{"compound": "Hf2ZrTiO8", "space_group": "Cmm2", "method": "HSEsol", "unit cell volume (24 atoms) [Å³]": 283.2}
{"compound": "PdNi2Ga", "space_group": "P4/mmm", "method": "DFT-HSE06", "remark": "doubtful: it relaxed to a cell whose proportions differ from the given one's by over 8%", "unit cell volume (Z = 1) [Å³]": 51.72}
{"compound": "4H-tin disulfide", "method": "optB86b-vdW", "unit cell volume [Å³]": 138.6, "number of atoms in the cell": 6}
{"compound": "Cr3Se4", "space_group": "Fd-3m", "method": "DFT-r2SCAN", "unit cell volume (56 atoms) [Å³]": 1190}
{"compound": "molybdenum trioxide-II", "method": "rVV10", "unit cell volume [Å³]": 103.3, "number of formula units Z": 2}
{"compound": "Li2BaSiS4", "space_group": "I-42m", "method": "optB86b-vdW", "unit cell volume (Z = 2) [Å³]": 346.4, "volume per atom [Å³]": 21.65}
{"compound": "MoCo2B4", "space_group": "Immm", "method": "BEEF-vdW", "unit cell volume (Z = 2) [Å³]": 115.7}
{"compound": "AuTeSe", "space_group": "P2/c", "method": "r2SCAN+rVV10", "unit cell volume [Å³]": 297.2, "number of atoms in the cell": 12, "volume per atom [Å³]": 24.77}